MnCo4Ge6 (I-42m) by r2SCAN+SOC → Co orbital magnetic moment (spin quantization axis along c) 0.008 μ_B, m_orb(Co) for M ∥ a 0.006 μ_B